Q: What does r2SCAN give for FrSbP₂O₈ [P3̄]?
A: The volume is 16.2 A^3/atom.

Task: estimate the r2SCAN result for Sc4CoSb [C2/c].
Answer: volume 21.8 A^3/atom

Task: estimate the r2SCAN result for Ni₂CaAs₂ [I4/mmm].
Answer: volume 16.3 A^3/atom

Q: What does MACE-MPA-0 (machine-learned potential) give for IrMn₃ [I4/mmm] (-1.2% biaxial strain in the (001) plane)?
A: The volume is 12.0 A^3/atom.